Computed values

Within DFT (r2SCAN), Rh2PdSb (space group I4/mmm) is found to have a volume of the unit cell (Z = 2) of 123.4 Å³.
Li (space group Fm3̄m) was studied in AM05, where its volume of the unit cell equals 80.59 Å³ and its number of atoms in the cell equals 4.
SnIn₂Zn₆Sc₆ (space group C2/m) was studied in SevenNet-l3i5 (machine-learned potential), where its volume of the unit cell equals 579.2 Å³ and its number of formula units Z equals 2.
In₂GaScN₄ (space group Pm) was studied in DFT (PBEsol), where its volume of the unit cell equals 112.4 Å³, its number of formula units Z equals 1 and its volume per atom equals 14.05 Å³.